DFT results

According to DFT (PBEsol), Ti₂HfIr₂CoAl₂ (space group P4̄m2, No. 115) has a cell volume (8 atoms) of 116.9 Å³.
At the DFT-LDA level, TiTe (space group P-6m2) shows a cell volume (Z = 1) of 39.55 Å³.
According to hybrid DFT (HSE06), PbGeTeO6 (space group P312) has a cell volume (9 atoms) of 123.5 Å³.
According to PBE+D3(BJ), CaSn₂CuO₄ (space group P4mm, No. 99) has a cell volume (8 atoms) of 118.0 Å³.
According to DFT (r2SCAN), CaCoIO₆ (space group P312, No. 149) has a cell volume (Z = 1) of 109.3 Å³ and a volume per atom of 12.14 Å³.
At the rVV10 level, Tl₆SeI₄ (thallium selenide iodide) (space group P4/mnc, No. 128) shows a cell volume of 838.6 Å³ and a number of formula units Z of 2.
At the PET-MAD-S 1.6 (machine-learned potential) level, Li₃Bi (trilithium bismuthide) (space group P6₃/mmc, No. 194) shows a cell volume (Z = 2) of 167.3 Å³ and a volume per atom of 20.92 Å³.
At the DFT (r2SCAN) level, Y₅Sn₃Se (space group P6₃/mcm, No. 193) shows a cell volume of 484.2 Å³, a number of atoms in the cell of 18 and a volume per atom of 26.90 Å³.
At the DFT-LDA level, HfTiS₄ (space group P3̄m1, No. 164) shows a cell volume (6 atoms) of 114.1 Å³.
At the DFT (PBE) level, HfZrSi₂O₈ (space group I4̄m2, No. 119) shows a cell volume of 268.0 Å³ and a number of formula units Z of 2.
At the DFT (r2SCAN) level, CuInGaO4 (space group R3m) shows a cell volume (hexagonal axes) of 242.3 Å³ and a number of atoms in the cell of 21.
At the DFT (PBEsol) level, Cu₂InGaO₄ (space group P3̄m1, No. 164) shows a cell volume of 99.05 Å³, a number of atoms in the cell of 8 and a volume per atom of 12.38 Å³.
According to DFT (r2SCAN), HfSi₂C₃ (space group I4̄m2, No. 119) has a cell volume of 145.2 Å³ and a number of atoms in the cell of 12.
According to DFT-LDA, CrTe2 (space group Cmcm) has a cell volume of 283.0 Å³, a number of atoms in the cell of 12 and a volume per atom of 23.58 Å³.
According to hybrid DFT (HSE06), Ti2MnRh2CuGa2 (space group P-4m2) has a cell volume of 107.6 Å³, a number of atoms in the cell of 8 and a volume per atom of 13.45 Å³.
According to DFT (r2SCAN), ZrAuAl₂ (space group Cmcm, No. 63) has a cell volume (Z = 4) of 284.1 Å³.
According to DFT (r2SCAN), PtSi (platinum monosilicide) (space group P4/nmm, No. 129) has a cell volume of 58.08 Å³ and a number of atoms in the cell of 4.
According to hybrid DFT (HSE06), RuSn₂ (space group I4/mcm, No. 140) has a cell volume of 231.1 Å³ and a number of atoms in the cell of 12.
At the r²SCAN+D4 level, RhSbS (space group P213) shows a cell volume (Z = 4) of 221.0 Å³ and a volume per atom of 18.42 Å³.
According to DFT (r2SCAN), HgGaAlO4 (space group Imma) has a cell volume of 314.7 Å³ and a number of formula units Z of 4.
At the DFT (r2SCAN) level, Ba₃Sr₃Ga₄ (space group Amm2, No. 38) shows a cell volume of 741.0 Å³ and a number of atoms in the cell of 20.
At the PBE+D3(BJ) level, Na₂BaSnO₄ (space group P1̄, No. 2) shows a cell volume (Z = 1) of 124.5 Å³ and a volume per atom of 15.57 Å³.
At the r²SCAN+rVV10 level, CaCdSe2 (space group P-4m2) shows a cell volume (Z = 1) of 126.1 Å³.
According to PET-OMat-S (machine-learned potential), Hf₂TiCu₃Ga₃ (space group Amm2, No. 38) has a cell volume (18 atoms) of 282.3 Å³ and a volume per atom of 15.68 Å³.
According to DFT (PBEsol), HfTiGe2Si2 (space group C2) has a cell volume of 187.4 Å³ and a number of formula units Z of 2.
According to DFT (PBEsol), Lu₂O₃ (lutetium(III) oxide) (space group C2/m, No. 12) has a cell volume (20 atoms) of 254.8 Å³.
According to r²SCAN+rVV10, CsCl-type thorium monoantimonide has a cell volume (Z = 1) of 57.40 Å³ and a volume per atom of 28.70 Å³.
At the DFT (r2SCAN) level, NiAlH₆ (space group R3̄, No. 148) shows a cell volume (hexagonal axes) of 186.9 Å³ and a number of atoms in the cell of 24.
At the PET-MAD-S 1.6 (machine-learned potential) level, Li2PbS3 (space group Imm2) shows a cell volume of 278.2 Å³, a number of formula units Z of 2 and a volume per atom of 23.18 Å³.
At the DFT (r2SCAN) level, CsNb₄O₁₀ (space group Cm, No. 8) shows a cell volume (Z = 4) of 1078 Å³.
At the PBEsol+D3(BJ) level, PNO (space group I212121) shows a cell volume of 145.8 Å³ and a number of formula units Z of 4.
According to DFT (PBE), HfTi₂Mo₃N₆ (space group P3m1, No. 156) has a cell volume (12 atoms) of 122.8 Å³.